Computed values

SevenNet-0 (machine-learned potential) predicts that Ru2Co3Cu5 [P-6m2] has a unit-cell volume of 121.1 Å³ and a number of atoms in the cell of 10.